| compound | symmetry | method | remark | result |
|---|---|---|---|---|
| Mn2FeTaO6 | R3 | r²SCAN+U and HSE06 | signs depend on the cell's orientation | d11 -0.4 pC/N; d14 2.9 pC/N; d15 15.8 pC/N; d22 4.8 pC/N; d31 -1.9 pC/N; d33 10.1 pC/N |
| Mg2FeRuO6 | R3 | r²SCAN+U and HSE06 | signs depend on the cell's orientation | d11 -1.1 pC/N; d14 -0.4 pC/N; d15 13.0 pC/N; d22 3.0 pC/N; d31 -0.8 pC/N; d33 5.0 pC/N |
| ZnCrTi(PO4)3 | R3c | r²SCAN+U and HSE06 | signs depend on the cell's orientation | d15 -0.3 pC/N; d22 0.5 pC/N; d31 0.0 pC/N; d33 -0.5 pC/N |
| Ag2Ga2SeS3 | C2 | DFT-r2SCAN | signs depend on the cell's orientation | d14 -5.3 pC/N; d16 -9.7 pC/N; d21 -5.1 pC/N; d22 -1.2 pC/N; d23 6.2 pC/N; d25 4.4 pC/N |
| BaH2TeO2F4 | Pmn21 | DFT-r2SCAN | signs depend on the cell's orientation | d15 10.7 pC/N; d24 -24.8 pC/N; d31 0.3 pC/N; d32 -6.3 pC/N; d33 3.6 pC/N |
| Na6MnS4 | P6_3mc | r²SCAN and HSE06 | signs depend on the cell's orientation | d15 9.3 pC/N; d31 4.0 pC/N; d33 -9.7 pC/N |
| La3Y13O24 | C2 | DFT-r2SCAN | signs depend on the cell's orientation | d14 -0.1 pC/N; d16 -1.8 pC/N; d21 -0.5 pC/N; d22 -0.4 pC/N; d23 0.5 pC/N; d25 0.2 pC/N |
| MgZrRhAl | F-43m | DFT-r2SCAN | signs depend on the cell's orientation | d14 11.7 pC/N |
| FeSc2TiO6 | P1 | r²SCAN+U and HSE06 | signs depend on the cell's orientation | d31 -1.4 pC/N; d32 -0.3 pC/N; d33 -3.6 pC/N; d34 -0.4 pC/N; d35 -3.9 pC/N; d36 1.9 pC/N |
| Ge3As4 | P-43m | DFT-r2SCAN | signs depend on the cell's orientation | d14 8.5 pC/N |